Simulation summary

According to r2SCAN, intermetallic Ca3IrZn2 (Pnma) has a resistivity times mean free path along worst axis of 44.9 ×10⁻¹⁶ Ω m².
At the r2SCAN level, Ti3MnAl2 (Cmmm) shows a mean Bader charge (Ti) of 0.97 e, a mean Bader charge (Mn) of -1.32 e and a mean Bader charge (Al) of -0.79 e.